C10H12BrNO3S [P2_1, #4]
functional: r2SCAN+rVV10
mean C Bader volume: 9.8 Å3
mean H Bader volume: 6.4 Å3
mean O Bader volume: 16.9 Å3
mean N Bader volume: 11.6 Å3
mean S Bader volume: 5.5 Å3
mean Br Bader volume: 34.8 Å3

Fe2Rh3 [C2/m]
functional: DFT-r2SCAN
mean Fe Bader volume: 10.6 Å3
mean Rh Bader volume: 15.2 Å3

Ba4Si3Br2 [P2_1/c, #14]
functional: r2SCAN+rVV10
mean Ba Bader volume: 28.6 Å3
mean Si Bader volume: 33.0 Å3
mean Br Bader volume: 36.3 Å3

Mg-Zn-Ga compound MgZn6Ga12 [R-3, #148]
functional: DFT-r2SCAN
mean Mg Bader volume: 6.7 Å3
mean Zn Bader volume: 16.4 Å3
mean Ga Bader volume: 19.4 Å3